| crystal | space group | system | theory | result |
|---|---|---|---|---|
| Cd4ZnS5 | R3m | - | r²SCAN | electron mass (in the ab plane) 0.17 m_e; electron mass (along c) 0.17 m_e |
| SnGeVO6 | P4_2nm | - | r2SCAN+U | bulk over shear modulus 1.90; longitudinal sound speed 8.24 km/s; transverse sound speed 4.59 km/s; mean sound speed 5.11 km/s; Debye temperature 697 K; minimum lattice thermal conductivity 2.0 W/(m K) |
| CsLuZnTeSe2 | Cmcm | - | r2SCAN+rVV10 | band centre from the valence band top (filled shells, Zn 3d) -6.81 eV; electrons per atom (filled shells, Te 5s) 1.8; band centre from the valence band top (filled shells, Te 5s) -10.93 eV; electrons per atom (filled shells, Te 5p) 4.9; band centre from the valence band top (filled shells, Te 5p) -2.18 eV; electrons per atom (filled shells, Se 4p) 4.9 |
| MgZn3S2Te2 | C2 | +1.6% uniaxial strain along [100] | HSE06 | lowest optical phonon at the zone centre (negative if imaginary) 69.10 cm⁻¹ |
| HfCuSi2 | P4/nmm | -2.4% biaxial strain parallel to (001) | PET-OMat-S (machine-learned potential) | lowest optical phonon at the zone centre (negative if imaginary) 99.65 cm⁻¹ |
| Sc2Zr2BiSb | I4mm | - | r²SCAN | formation energy -0.70 eV per atom |
| V12ZnGa3 | Pmmm | - | r²SCAN | volume 13.5 Å³ per atom |
| C26H20MnN10O4S2 | P-1 | - | r2SCAN + SOC | spin magnetisation 0.09 T |